Calculated properties

When CsNa7S20 [C2/c] is calculated with HSE06, the total spin moment per formula unit is 0.00 μB. We ran r2SCAN+U on Al4Cr2O9 [P-3c1] and found that its total magnetic moment is 0.00 μB/formula unit. When Sn5W8O22 [P63/m] is calculated with r2SCAN, the total magnetic moment is 0.00 μB per formula unit. When Tc3MnC [Pm-3m] is calculated with r2SCAN, the total spin moment is 1.21 μB per formula unit. When LaSmThAl6 [R3m] is calculated with r2SCAN (remark: 4f moments left out), the magnetic moment is 0.00 μB/formula unit. We ran r2SCAN on EuNi2P2 [I4/mmm] and found that its magnetic moment is 0.00 μB per formula unit. When BiVP2Br2 [Pm] is calculated with PBE+D3(BJ), the net magnetic moment is 0.21 μB per formula unit. When Rb2Se2S [Cmc21] is calculated with r2SCAN+rVV10, the magnetic moment is 0.00 μB/formula unit.